Sr4PbO5 (I4, no. 79) by r²SCAN → formation energy relative to the convex hull 13 meV per atom, cohesive energy Ec 5.04 eV atom⁻¹, crystal density 6.11 g/cc, formation energy per atom including spin-orbit coupling -2.594 eV atom⁻¹
KInSi2O6 (C2/c, no. 15) by r²SCAN → formation energy relative to the convex hull 6 meV per atom, cohesive energy Ec 5.59 eV atom⁻¹, crystal density 4.12 g/cc
RaCaSn (Pnma, no. 62) by r²SCAN → formation energy relative to the convex hull 0.0 meV per atom, cohesive energy Ec 3.01 eV atom⁻¹, crystal density 5.32 g/cc, formation energy per atom including spin-orbit coupling -0.749 eV atom⁻¹
SrCa2RhO6 (P21/c, no. 14) by r²SCAN → formation energy relative to the convex hull 89 meV per atom, cohesive energy Ec 5.01 eV atom⁻¹, crystal density 4.50 g/cc
Na2CeSbSe4 (P2/m, no. 10) by r2SCAN+rVV10 → formation energy relative to the convex hull 17 meV per atom, cohesive energy Ec 3.86 eV atom⁻¹, crystal density 4.90 g/cc
AgBi2F12 (P-1, no. 2) by r2SCAN+rVV10 → formation energy relative to the convex hull 0.0 meV per atom, cohesive energy Ec 3.13 eV atom⁻¹, crystal density 5.86 g/cc, formation energy per atom including spin-orbit coupling -1.807 eV atom⁻¹
PbS2O3 (Pbca, no. 61) by r2SCAN+rVV10 → formation energy relative to the convex hull 81 meV per atom, cohesive energy Ec 4.17 eV atom⁻¹, crystal density 5.39 g/cc, formation energy per atom including spin-orbit coupling -1.150 eV atom⁻¹; vs experiment: density = 5.18 g/cm³, formation enthalpy = -150.1 kcal/mol, or -1.085 eV/atom (298 K)
Rb2TeF8 (Imm2, no. 44) by r²SCAN → formation energy relative to the convex hull 0.0 meV per atom, cohesive energy Ec 3.45 eV atom⁻¹, crystal density 4.02 g/cc, formation energy per atom including spin-orbit coupling -2.464 eV atom⁻¹
TiMoF6 (C2/m) by r2SCAN+U → formation energy relative to the convex hull 15 meV per atom, crystal density 3.40 g/cc
RbCuFeBr5 (P1, no. 1) by r2SCAN+U+rVV10 → formation energy relative to the convex hull 53 meV per atom, crystal density 4.19 g/cc
C6H8Cl4N4Pd (P21/c, no. 14) by r2SCAN+rVV10 → formation energy relative to the convex hull 209 meV per atom, cohesive energy Ec 4.34 eV atom⁻¹, crystal density 2.35 g/cc
PbInBr3 (P21/m, no. 11) by r2SCAN+rVV10 → formation energy relative to the convex hull 47 meV per atom, cohesive energy Ec 2.93 eV atom⁻¹, crystal density 5.30 g/cc, formation energy per atom including spin-orbit coupling -0.831 eV atom⁻¹